Calculated properties

compound; space group; method; result
Ge3Se2Te; P2/m; PET-OMAD-S (machine-learned potential); cell volume V (Z = 2) 275.3 Å³
RaIrPtO6; P-31m; DFT-PBEsol; "unit cell volume 279.9 Å³; number of atoms in the cell 18"
TiInSi; Cmcm; DFT-HSE06; unit cell volume (Z = 4) 207.2 Å³
ordered CdS0.2Te0.4Se0.4; Cm; DFT-r2SCAN; unit-cell volume (20 atoms) 493.9 Å³
ScNi3Cu2; P63mc; DFT-r2SCAN; "volume of the unit cell 149.5 Å³; number of formula units Z 2"
D022 VNi3; I4/mmm; r2SCAN+D4; unit cell volume (8 atoms) 86.16 Å³
CoSnH3; Cmcm; DFT (LDA); "unit cell volume 191.9 Å³; number of atoms in the cell 20"
L10 PdPt; -; DFT-PBEsol; "unit cell volume 29.46 Å³; number of formula units Z 1"